Computed values

Q: What does SCAN give for intermetallic Hf2TiAl [No. 123]?
A: The unit cell volume is 74.05 Å³ and the number of formula units Z is 1.